Computed values

Compound	Space group	Method	Unit cell volume (hexagonal axes) [Å³]	Number of formula units Z	Volume per atom [Å³]
rhombohedral AlGaNSb	No. 160	PBEsol	221.8	3	18.48